Simulation summary

We ran r2SCAN+rVV10 on trigonal bismuth iodide (BiI3) in P-31m, #162 and found that its Bi-site Vzz is 1.16 ×10²¹ V/m², its EFG asymmetry parameter η at the Bi site is 0.00, its absolute value of eQV_zz/h at the bismuth nucleus is 11.8 MHz, its max. NQR freq. (Bi) is 1.97 MHz, its I-site Vzz is -42.7 ×10²¹ V/m² and its EFG asymmetry parameter η at the I site is 0.07.

We ran r2SCAN on orthorhombic Zr3NiIr2InGa2 in Amm2, #38 and found that its Ni-site Vzz is 3.43 ×10²¹ V/m², its EFG asymmetry parameter η at the Ni site is 0.10, its absolute value of eQV_zz/h at the nickel nucleus is 13.4 MHz, its max. NQR freq. (Ni) is 6.74 MHz, its In-site Vzz is 7.76 ×10²¹ V/m² and its EFG asymmetry parameter η at the In site is 0.72.

When monoclinic lead cadmium bromide (PbCd2Br6) in C2/m, #12 is calculated with r2SCAN+rVV10, the Pb-site Vzz is 7.03 ×10²¹ V/m², the EFG asymmetry parameter η at the Pb site is 0.80, the Cd-site Vzz is 1.61 ×10²¹ V/m² and the EFG asymmetry parameter η at the Cd site is 0.56.

We ran r2SCAN+rVV10 on triclinic C5H14AsF3O2P2 in P-1, #2 and found that its As-site Vzz is -25.2 ×10²¹ V/m², its EFG asymmetry parameter η at the As site is 0.03, its absolute value of eQV_zz/h at the arsenic nucleus is 189 MHz and its max. NQR freq. (As) is 94.7 MHz.

When tetragonal Pt-Al-Sn compound Pt6AlSn in P4/mmm, #123 is calculated with r2SCAN, the Al-site Vzz is -0.33 ×10²¹ V/m², the EFG asymmetry parameter η at the Al site is 0.00, the absolute value of eQV_zz/h at the aluminum nucleus is 1.19 MHz, the max. NQR freq. (Al) is 0.356 MHz, the Sn-site Vzz is 3.14 ×10²¹ V/m² and the EFG asymmetry parameter η at the Sn site is 0.00.

When rhombohedral thallium zirconium tungsten oxide (Tl2ZrW3O12) in R-3m, #166 is calculated with r2SCAN, the W-site Vzz is -21.0 ×10²¹ V/m² and the EFG asymmetry parameter η at the W site is 0.64.

When hexagonal titanium iron arsenide (TiFeAs) in P-62m, #189 is calculated with r2SCAN, the Ti-site Vzz is 1.73 ×10²¹ V/m², the EFG asymmetry parameter η at the Ti site is 0.97, the absolute value of eQV_zz/h at the titanium nucleus is 10.3 MHz, the max. NQR freq. (Ti) is 1.98 MHz, the Fe-site Vzz is -1.45 ×10²¹ V/m² and the EFG asymmetry parameter η at the Fe site is 0.22.

When orthorhombic zirconium titanium zinc nitride (ZrTiZnN) in Cmcm, #63 is calculated with r2SCAN, the N-site Vzz is -0.72 ×10²¹ V/m², the EFG asymmetry parameter η at the N site is 0.32, the absolute value of eQV_zz/h at the nitrogen nucleus is 0.357 MHz and the max. NQR freq. (N) is 0.297 MHz.